SevenNet-l3i5 (machine-learned potential) predicts that Pb2ZrSnO6 in Pmm2, orthorhombic has a unit-cell volume of 147.8 Å³, a number of formula units Z of 1 and a volume per atom of 14.78 Å³. GFN1-xTB (tight binding) gives CuAu-ordered Ga2PAs a conventional cell volume of 92.70 Å³, a number of formula units Z of 1 and a volume per atom of 23.18 Å³. r2SCAN gives Fe2CoPt5Ni4 in P1, triclinic a unit cell volume of 157.1 Å³ and a number of atoms in the cell of 12. r2SCAN predicts that SrSi in Pnma, orthorhombic has a conventional cell volume (8 atoms) of 220.7 Å³ and a volume per atom of 27.58 Å³. PBEsol gives MgYPdAg in F-43m, cubic a volume of the unit cell of 311.2 Å³ and a number of atoms in the cell of 16. MACE-MPA-0 (machine-learned potential) predicts that TiNb2N3 in P-6m2 has a unit cell volume of 63.40 Å³ and a number of atoms in the cell of 6. LDA predicts that MgSe in Cmc21, orthorhombic has a conventional cell volume (Z = 4) of 203.4 Å³. PET-OMAD-S (machine-learned potential) gives MgZn5O6 in P3m1, trigonal a volume of the unit cell (Z = 1) of 141.9 Å³ and a volume per atom of 11.83 Å³. r2SCAN predicts that KLi2SbSeS3 in Cm has a conventional cell volume (Z = 2) of 398.3 Å³. PBE gives InGaAlBSb4 in Cm a unit cell volume (Z = 2) of 453.9 Å³ and a volume per atom of 28.37 Å³. HSE06 gives Cs3SbO4 in Imm2, orthorhombic (remark: doubtful: two programs disagree under PBEsol) a volume of the conventional unit cell (Z = 2) of 436.0 Å³. r²SCAN+rVV10 gives KCu4Te3 in P4/mmm, tetragonal a unit-cell volume of 180.8 Å³ and a number of formula units Z of 1. optPBE-vdW gives ScGe2SbSe5 in P3m1, trigonal a cell volume V of 238.4 Å³ and a number of atoms in the cell of 9. r2SCAN predicts that Fe5Pt3PdNi in P4mm has a unit-cell volume of 133.7 Å³ and a number of formula units Z of 1. GAM gives NaCl-type GaN a unit cell volume (Z = 4) of 79.96 Å³. PBEsol gives HfSiO4 in R-3m, rhombohedral a conventional cell volume (hexagonal axes) of 165.8 Å³ and a number of formula units Z of 3. SCAN gives marcasite-type RuN2 a cell volume V (Z = 2) of 53.73 Å³. PBEsol gives FeCo4Ga5 in P4/mmm, tetragonal a conventional cell volume of 114.7 Å³, a number of formula units Z of 1 and a volume per atom of 11.47 Å³. r2SCAN predicts that BaMgGe in Cmcm has a conventional cell volume (Z = 4) of 371.1 Å³. HSE06 predicts that P3O4Br in P4/mmm has a cell volume (8 atoms) of 96.64 Å³. r²SCAN+rVV10 gives Cs2Te in Pnma, orthorhombic a volume of the conventional unit cell of 582.4 Å³, a number of formula units Z of 4 and a volume per atom of 48.53 Å³. r2SCAN gives TaTiSiC3 in P3m1, trigonal a cell volume of 74.97 Å³ and a number of atoms in the cell of 6. PBEsol predicts that Rb2Pt3S4 in Fmmm, orthorhombic has a unit-cell volume (Z = 4) of 888.3 Å³. r2SCAN gives CoNiZnGe in F-43m a unit-cell volume (16 atoms) of 189.4 Å³ and a volume per atom of 11.84 Å³.